crystal, space group, functional, result
Ga-1212 GaCu₂EuSr₂O₇, -, r2SCAN, 11 component of the elastic stiffness tensor in Voigt notation 184 GPa; 12 component of the elastic stiffness tensor in Voigt notation 79.3 GPa; 13 component of the elastic stiffness tensor in Voigt notation 73.5 GPa; 22 component of the elastic stiffness tensor in Voigt notation 227 GPa; 23 component of the elastic stiffness tensor in Voigt notation 85.0 GPa; 33 component of the elastic stiffness tensor in Voigt notation 251 GPa
K3Co2F7, C2, r2SCAN+U and HSE06, 46 component of the elastic stiffness tensor in Voigt notation -1.3 GPa